DFT results

## BiPO4 in Cmcm, No. 63
LDA results
cell volume V (24 atoms): 309.1 Å³

## Cd2Sn2GeO8 in C2/m, No. 12
TPSS results
cell volume V (Z = 2): 366.2 Å³
volume per atom: 14.09 Å³

## Mn3Al4 in Immm, No. 71
r2SCAN results
cell volume V: 201.7 Å³
number of formula units Z: 2

## Fe3Ge in Pm-3m, No. 221
mBEEF results
cell volume V: 48.11 Å³
number of atoms in the cell: 4
volume per atom: 12.03 Å³

## Zr2GaSb3 in P-4m2, No. 115
r2SCAN results
cell volume V (6 atoms): 135.5 Å³

## monoclinic WO3 in P21/c
PET-MAD (a learned potential that was trained on r2SCAN), at its own relaxed structure and not DFT's results
cell volume V: 432.3 Å³
number of formula units Z: 8
volume per atom: 13.51 Å³

## Sc2O3 in Pbca
r2SCAN results
cell volume V (Z = 8): 458.9 Å³
volume per atom: 11.47 Å³

## Mo2P2O in R-3m, No. 166
BLYP results
cell volume V (hexagonal axes): 290.3 Å³
number of formula units Z: 3

## Nb2Mo3S8Cl2 in R3m, No. 160
HSE06+D3 results
cell volume V (hexagonal axes, Z = 3): 772.7 Å³

## SrSiN2 in R-3m
r2SCAN results
cell volume V (hexagonal axes): 135.2 Å³
number of formula units Z: 3
volume per atom: 11.27 Å³

## Ta3Re in Fm-3m, No. 225
r2SCAN results
cell volume V: 270.4 Å³
number of atoms in the cell: 16

## TaNbI6Br2 in C2
r2SCAN+D3(BJ) results
cell volume V: 693.6 Å³
number of atoms in the cell: 20

## Li2AlBS4 in I-4, No. 82
MACE-MPA-0+D3(BJ) (machine-learned potential) results
cell volume V: 268.9 Å³
number of formula units Z: 2

## C14H12N2O4Pb in P-1
r2SCAN+rVV10 results
cell volume V (66 atoms): 643.5 Å³

## BaCuSO6 in P312, No. 149
PBEsol results
cell volume V (9 atoms): 114.7 Å³
volume per atom: 12.75 Å³

## Pt2Zn in P63/mmc, No. 194
PET-OMat-S (machine-learned potential) results
cell volume V: 90.84 Å³
number of formula units Z: 2
volume per atom: 15.14 Å³